GW (G0W0@PBE) run on ZB indium(III) phosphide, -1% (111) biaxial strain finished: calculated min. direct gap = 1.333 eV; vs observed: unstrained InP (cubic (-43m), F-43m): band gap = 1.35 eV